DFT results

DFT-r2SCAN run on MgCuAgGa (#216) finished: energy above hull = 89 meV/atom, cohesive energy = 2.92 eV/atom, states at Fermi level = 0.20 per eV per atom, unenhanced Sommerfeld coefficient = 1.88 mJ/(mol K²), density = 7.15 g/cm³
DFT-r2SCAN run on Y₂PdAgGa₄ (#38) finished: energy above hull = 31 meV/atom, cohesive energy = 4.01 eV/atom, states at Fermi level = 0.26 per eV per atom, unenhanced Sommerfeld coefficient = 4.80 mJ/(mol K²), density = 7.43 g/cm³